Computed values

Compound, Symmetry, Method, Result
In2K3I5, "C2/m, #12", r2SCAN+rVV10, electron mass (along b) 0.31 m_e; electron mass (at 3° from a) 0.99 m_e; electron mass (at 3° from the normal to the ab plane) 8.2 m_e
Cd2MgTeO6, "P21/c, #14", DFT-r2SCAN, electron mass (at 7° from [10−1]) 0.28 m_e; electron mass (across that direction) 0.27 m_e
Cd2RaSb2, "P-3m1, #164", r2SCAN+rVV10, electron mass (in the ab plane) 0.076 m_e; electron mass (along c) 11 m_e
La4N2Se2S, "C2/m, #12", DFT-r2SCAN, electron mass (along b) 0.45 m_e; electron mass (at 3° from c) 1.3 m_e; electron mass (at 3° from the normal to the bc plane) 14 m_e